Calculated properties

With DFT-r2SCAN, we obtain for LaRuIrP2 (space group I-4m2) a L* value of 73, a CIELAB a* of 2, a b* value of 1 and a chroma (C*_ab) of 2.
With DFT-r2SCAN, we obtain for HfCu6Al6 (space group Immm) a L* value of 80, a CIELAB a* of 1, a b* value of 2 and a chroma (C*_ab) of 2.
With DFT-r2SCAN, we obtain for YAu11In (space group C2/m) a L* value of 85, a CIELAB a* of 0.00, a b* value of 15 and a chroma (C*_ab) of 15.
Calculations on RhPdP (space group P4/nmm) with DFT-r2SCAN yield a L* value of 75, a CIELAB a* of 2, a b* value of 4 and a chroma (C*_ab) of 4.
With DFT-r2SCAN, we obtain for Hf3Co2Rh (space group Cmmm) a L* value of 72, a CIELAB a* of 1, a b* value of -1 and a chroma (C*_ab) of 1.
With DFT-r2SCAN, we obtain for Hf4AlC2 (space group Cmcm) a L* value of 71, a CIELAB a* of 2, a b* value of -1 and a chroma (C*_ab) of 3.
With DFT-r2SCAN, we obtain for Dy2RhSi3 (space group P6_3/mmc) a L* value of 75, a CIELAB a* of 1, a b* value of 4 and a chroma (C*_ab) of 4.
Calculations on Mg3Hf2 (space group R-3m) with DFT-r2SCAN yield a L* value of 89, a CIELAB a* of -5, a b* value of 5 and a chroma (C*_ab) of 7.